With PET-OMat-S (machine-learned potential), we obtain for Rh$_2$MnTi (space group Pmmm, #47) a unit cell volume (4 atoms) of 57.57 Å³.
With GGA-PBEsol, we obtain for Mg2ZrCu (space group I4/mmm) a unit cell volume of 300.2 Å³ and a number of atoms in the cell of 16.
With DFT-LDA, we obtain for CrWO$_6$ (space group P4/nmm, #129) a unit cell volume (Z = 2) of 209.0 Å³ and a volume per atom of 13.06 Å³.
Calculations on Li2MnS3 (space group C2/m) with r2SCAN meta-GGA yield a unit cell volume (Z = 4) of 380.6 Å³ and a volume per atom of 15.86 Å³.
With r2SCAN meta-GGA, we obtain for CuScSi (space group Pmma, #51) a unit cell volume of 96.96 Å³, a number of formula units Z of 2 and a volume per atom of 16.16 Å³.
With GGA-PBEsol, we obtain for L12 AuCu$_3$ a unit cell volume (Z = 1) of 51.89 Å³ and a volume per atom of 12.97 Å³.
Calculations on Sn$_3$SeS$_3$Te$_2$ (space group P3m1, #156) with rev-vdW-DF2 yield a unit cell volume (9 atoms) of 235.9 Å³ and a volume per atom of 26.21 Å³.
Calculations on Rh$_2$MgCa$_2$ (space group C2/m, #12) with GGA-PBEsol yield a unit cell volume of 208.1 Å³ and a number of atoms in the cell of 10.
With r2SCAN meta-GGA, we obtain for Ti2Ni3Zn (space group P-3m1) a unit cell volume of 152.3 Å³ and a number of formula units Z of 2.
Calculations on Nb$_4$O$_{11}$ (space group P1, #1) with r2SCAN meta-GGA yield a unit cell volume (Z = 1) of 171.4 Å³.
With SevenNet-l3i5 (machine-learned potential), we obtain for SnTlAgCl$_3$F$_3$ (space group P1, #1) a unit cell volume of 235.0 Å³, a number of atoms in the cell of 9 and a volume per atom of 26.11 Å³.
With MACE-MPA-0+D3(BJ) (machine-learned potential), we obtain for BaGa2B2O7 (space group R32) a unit cell volume (hexagonal axes, 36 atoms) of 574.4 Å³.
Calculations on IrPtSi (space group F-43m, #216) with GGA-PBE yield a unit cell volume (Z = 4) of 183.7 Å³ and a volume per atom of 15.31 Å³.
Calculations on ordered Ba$_{0.5}$Sr$_{1.5}$Zn (space group P4mm, #99) with GGA-PBEsol yield a unit cell volume (6 atoms) of 219.0 Å³.
Calculations on BiTeI (space group P3m1) with optB86b-vdW yield a unit cell volume (3 atoms) of 114.3 Å³.
With rev-vdW-DF2, we obtain for CuSrTeF (space group P4/nmm, #129) a unit cell volume (8 atoms) of 167.1 Å³.